With r2SCAN meta-GGA, we obtain for BaGdO3 [R-3c] a N(E_F) of 0.28 per eV per atom. Calculations on ScAu [Cmcm] with r2SCAN meta-GGA yield a N(E_F) of 0.82 per eV per atom.